compound  symmetry  theory  electron density of states mass [m_e]  effective density of conduction states at 300 K [per cm³]  distance to the next conduction band [eV]  hole mass [m_e]  hole density of states mass [m_e]  effective density of valence states at 300 K [per cm³]
C10H17NO5S  P-1  r²SCAN+rVV10  9.3  7.2e+20  0.03  12  10  8e+20